Calculated properties

When PbFe₂O(BO₃)₂ (space group R32) is calculated with HSE, the sizes of the largest moments within atomic spheres (Fe) is 3.72 μB.